DFT results

compound  space group  system  functional  formation energy with Fermi level at valence band top (charge +1) [eV]
Ca3Al2As4  C2/c  interstitial H, in the growth that favours it most  r2SCAN with HSE06 band edges  1.07